DFT results

[r²SCAN] Sc₄V₂Sn₃C₃ (scandium vanadium tin carbide) (C2/c): distance to the convex hull = 54 meV atom⁻¹, cohesive energy of the solid = 5.49 eV atom⁻¹, total DOS at the Fermi energy = 0.41 per eV per atom, unrenormalized Sommerfeld coefficient γ0 = 11.6 mJ/(mol K²), calculated density = 5.74 g/cm^3, SOC-corrected formation energy = -0.655 eV atom⁻¹
[r²SCAN] Sc₃NiGa₃Ge₂ (scandium nickel gallium germanide) (P-62m): distance to the convex hull = 0.0 meV atom⁻¹, cohesive energy of the solid = 4.39 eV atom⁻¹, total DOS at the Fermi energy = 0.48 per eV per atom, unrenormalized Sommerfeld coefficient γ0 = 10.17 mJ/(mol K²), calculated density = 6.03 g/cm^3
[r²SCAN] intermetallic YPdAgIn (F-43m): distance to the convex hull = 60 meV atom⁻¹, cohesive energy of the solid = 3.99 eV atom⁻¹, total DOS at the Fermi energy = 0.53 per eV per atom, unrenormalized Sommerfeld coefficient γ0 = 4.96 mJ/(mol K²), calculated density = 8.62 g/cm^3
[r2SCAN+rVV10] La6 P2 Pt1 Se3 (C2/m): distance to the convex hull = 42 meV atom⁻¹, cohesive energy of the solid = 5.86 eV atom⁻¹, total DOS at the Fermi energy = 0.54 per eV per atom, unrenormalized Sommerfeld coefficient γ0 = 15.2 mJ/(mol K²), calculated density = 6.57 g/cm^3, SOC-corrected formation energy = -1.962 eV atom⁻¹